DFT results

compound & space group & case & method & remark & highest zone-center phonon [cm-1] \\
\hline
Cu$_3$Ir$_2$Ni & Pmmm, no. 47 & - & SevenNet-l3i5 (machine-learned potential) & without LO-TO splitting & 205 \\
Zn2GeSiSb4 & I-4 & - & PBEsol & without LO-TO splitting & 329 \\
SnCdAg$_2$Se$_3$Te & Cm, no. 8 & - & PBEsol & without LO-TO splitting & 217 \\
Sr$_6$SiSn$_2$ & P$\bar{6}$2m, no. 189 & - & PET-MAD-S 1.6 (machine-learned potential) & without LO-TO splitting & 199 \\
GaAl4P2As3 & I-4m2 & - & GFN1-xTB (tight binding) & without LO-TO splitting & 400 \\
double perovskite TaLa$_2$NaO$_6$ & - & -2.4% biaxial strain in (010), no Poisson relaxation & PBEsol & without LO-TO splitting & 748 \\
SnCu$_2$SiO$_6$ & Pmm2, no. 25 & +2.25% shear, axes [100] and [010] & PET-OMat-S (machine-learned potential) & not the ground state; without LO-TO splitting & 893 \\
Al$_2$In$_2$P$_3$As & P3m1, no. 156 & with the lattice vectors of Ga$_2$Al$_2$P$_3$As & r2SCAN & without LO-TO splitting & 499 \\
Cd2Be2S3Se & Amm2 & at 10 GPa & r2SCAN & without LO-TO splitting & 606 \\
In5P3S3 & Pmm2 & - & r²SCAN+rVV10 & without LO-TO splitting & 370 \\
MgLaSn & P4/nmm & - & PBEsol & without LO-TO splitting & 239 \\
GaInHf$_4$N$_2$ & P$\bar{6}$m2, no. 187 & - & SevenNet-0 (machine-learned potential) & without LO-TO splitting & 440 \\
SnGa$_4$ & C2/m, no. 12 & - & r2SCAN & without LO-TO splitting & 216 \\
AlCd$_2$AgSe$_4$ & I$\bar{4}$2m, no. 121 & - & r2SCAN & without LO-TO splitting & 347 \\
XeC2O4F2 & C2/m & at 1.5 GPa & rVV10 & without LO-TO splitting & 2283 \\
TlCuSO$_5$H & P2$_1$/m, no. 11 & - & r²SCAN+rVV10 & without LO-TO splitting & 3660 \\